Simulation summary

r²SCAN run on CuInO(PO₄) [Pnma, no. 62], temp. 600 K finished: CV = 3.10 MJ/(m³ K)
r²SCAN run on BaSi2O5 [C2/c], at 300 K finished: CV = 1.80 MJ/(m³ K)
r²SCAN run on (H₃O)₂KAlF₆ [Pa3̄, no. 205], temp. 300 K finished: CV = 2.34 MJ/(m³ K)
r2SCAN+U+rVV10 run on Mn(SO₄)₂ [C2/m, no. 12], temp. 300 K finished: CV = 2.10 MJ/(m³ K)
r²SCAN run on Ba₂CdB₆O₁₂ [R3̄, no. 148], temp. 300 K finished: CV = 2.06 MJ/(m³ K)
r2SCAN+rVV10 run on ZnS₂O₆F₂ [P3̄, no. 147], temp. 300 K finished: CV = 2.13 MJ/(m³ K)
r2SCAN+U run on CrNb₃(PO₄)₆ [R3, no. 146], temp. 300 K finished: CV = 1.90 MJ/(m³ K)